Computed values

Within MACE-MPA-0 (machine-learned potential), monoclinic TaVN2 (Cm) (remark: doubtful: it relaxed to a cell whose proportions differ from the given one's by over 8%) is found to have a volume of the unit cell (16 atoms) of 183.7 Å³.
tetragonal V3Nb5 (P4/mmm) was studied in r2SCAN, where its cell volume V equals 130.2 Å³ and its number of formula units Z equals 1.
berlinite AlPO4 was studied in PBE, where its unit cell volume (18 atoms) equals 247.8 Å³.
rhombohedral InGa3Al4Sb8 (R3m) was studied in r2SCAN, where its volume of the conventional unit cell (hexagonal axes) equals 1436 Å³, its number of formula units Z equals 3 and its volume per atom equals 29.92 Å³.
LiSbS2 (P21/m) was studied in r2SCAN, where its conventional cell volume (Z = 2) equals 189.0 Å³.
trigonal InGaN2 (P3m1) was studied in GFN1-xTB (tight binding), where its volume of the unit cell equals 59.91 Å³, its number of atoms in the cell equals 4 and its volume per atom equals 14.98 Å³.
Within PBE, hexagonal Lu3Pd3Ge2Si (P-62m) is found to have a conventional cell volume (9 atoms) of 165.3 Å³.
trigonal CoZrBr6 (P-31c) was studied in r2SCAN+U, where its unit cell volume (Z = 2) equals 497.8 Å³.
tetragonal TaMoN (P4/nmm) was studied in r2SCAN, where its volume of the conventional unit cell (6 atoms) equals 74.16 Å³ and its volume per atom equals 12.36 Å³.
monoclinic Bi2Te2O7 (C2/m) was studied in PET-MAD-S 1.6+D3(BJ) (machine-learned potential), where its volume of the unit cell (22 atoms) equals 354.8 Å³.
RbGeH (P21/m) was studied in r2SCAN, where its cell volume equals 152.1 Å³ and its number of atoms in the cell equals 6.
orthorhombic CsAg2Cl3 (Cmcm) was studied in PET-MAD-S 1.6 (machine-learned potential), where its unit cell volume equals 744.5 Å³ and its number of formula units Z equals 4.